## LiZnBO3 [P-6]
r2SCAN results
volume of the unit cell (Z = 3): 169.7 Å³
volume per atom: 9.430 Å³